Computed values

compound  space group  method  result
rhombohedral GaInSeTe  R3m, No. 160  PBE+D3(BJ)  volume of the conventional unit cell (hexagonal axes, 12 atoms) 350.5 Å³; volume per atom 29.21 Å³
trigonal Fe2N (diiron nitride)  P-31m, No. 162  PET-OMat-S (machine-learned potential)  unit-cell volume (Z = 3) 83.37 Å³
orthorhombic Ge2H6O2S  Cmcm, No. 63  r2SCAN+D3(BJ)-ATM  cell volume V 618.3 Å³; number of atoms in the cell 44
monoclinic Fr4SeS5  Cm, No. 8  TM  conventional cell volume 697.4 Å³; number of formula units Z 2
cubic Be4N2Se  Fd-3m, No. 227  DFT (r2SCAN)  unit-cell volume (56 atoms) 509.0 Å³
hexagonal MoMgN2  P6_3mc, No. 186  PET-OMat-S (machine-learned potential)  unit cell volume 87.67 Å³; number of formula units Z 2; volume per atom 10.96 Å³
Co4Be  P-3m1  DFT (r2SCAN)  volume of the unit cell (5 atoms) 50.85 Å³
Mn3TiN4  Pm-3m  DFT (r2SCAN)  conventional cell volume 74.40 Å³; number of formula units Z 1; volume per atom 9.300 Å³
chalcopyrite-type zinc tin antimonide  -  r2SCAN+D3  volume of the unit cell 496.0 Å³; number of formula units Z 4
orthorhombic Ga3BNAs3  Pmm2, No. 25  DFT (r2SCAN)  volume of the conventional unit cell (Z = 1) 137.5 Å³
rhombohedral Pt3OsB  R-3m, No. 166  DFT (r2SCAN)  volume of the unit cell (hexagonal axes) 400.2 Å³; number of formula units Z 6
zinc-blende aluminium antimonide  -  DFT-PBEsol  unit-cell volume (Z = 4) 232.9 Å³; volume per atom 29.11 Å³